| crystal | space group | system | method | remark | result |
|---|---|---|---|---|---|
| cooperite (platinum(II) sulfide) | - | conduction-band electrons | PBEsol on HSE06 bands with spin–orbit coupling | Along at least one direction, the mobility isn't converged | 300 K drift mobility 410 cm2/V·s; weighted mobility (T = 300 K) 410 cm2/V·s; diffusion constant at 300 K 11 cm²/s; transport lifetime τtr at 300 K 83 fs; conductivity effective mass m*c at T = 300 K 0.36 m0; DOS effective mass including valley degeneracy at 300 K 1.0 m0 |
| ordered In₀.₅Ga₀.₅N | Pmc2₁ | conduction-band electrons | PBEsol on HSE06 bands | - | 300 K drift mobility 2600 cm2/V·s; weighted mobility (T = 300 K) 130 cm2/V·s; diffusion constant at 300 K 67 cm²/s; transport lifetime τtr at 300 K 220 fs; acoustic-mode share of the electrical resistance to the nearest 5 per cent 20; conductivity effective mass m*c at T = 300 K 0.14 m0 |
| 3R-molybdenum diselenide | - | hole-type charge carriers | PBEsol on HSE06 bands | The mobility isn't shown to be converged with the carriers' mesh of wavevectors | carrier drift mobility in the a direction at 300 K 220 cm2/V·s; c-axis drift mobility (300 K) 100 cm2/V·s |
| monoclinic hafnia | - | hole-type charge carriers | PBEsol on HSE06 bands with spin–orbit coupling | At their thermal speed the carriers would travel less than 0.5 nm between collisions, so transport in bands, which the calculation assumes, doesn't hold | 300 K drift mobility 4.7 cm2/V·s; weighted mobility (T = 300 K) 31 cm2/V·s; diffusion constant at 300 K 0.12 cm²/s; transport lifetime τtr at 300 K 6.6 fs; acoustic-mode share of the electrical resistance to the nearest 5 per cent 10; conductivity effective mass m*c at T = 300 K 2.5 m0 |
| rhombohedral Bi2Se3 | R-3m | electrons | PBEsol on HSE06 bands with spin–orbit coupling | The mobility isn't shown to be converged with the carriers' mesh of wavevectors | 300 K drift mobility 910 cm2/V·s; weighted mobility (T = 300 K) 69 cm2/V·s; diffusion constant at 300 K 24 cm²/s; transport lifetime τtr at 300 K 72 fs; conductivity effective mass m*c at T = 300 K 0.14 m0; DOS effective mass including valley degeneracy at 300 K 0.18 m0 |